First-principles data

Crystal  Space group  Case  Theory  Result
Mg2CuSn  P21/m  119Sn Mössbauer spectrum  DFT (r2SCAN)  Sn isomer shift relative to CaSnO3 or SnO2 1.97 mm/s; quadrupole splitting ΔEQ of Sn -0.99 mm/s; EFG tensor eigenvalue Vzz for Sn 11.5 ×10²¹ V/m²; η of the EFG at Sn 0.51
In3Li2NaS3Se3  Cm, monoclinic  -  r2SCAN+rVV10  heat of formation -1.0 eV atom⁻¹
C5Hf3Sc3  C2/m, monoclinic  -  DFT (r2SCAN)  compression modulus 151 GPa
Cs2PdIrO6  P-3m1  193Ir Mössbauer spectrum  DFT (r2SCAN)  chemical isomer shift of Ir relative to iridium metal 0.89 mm/s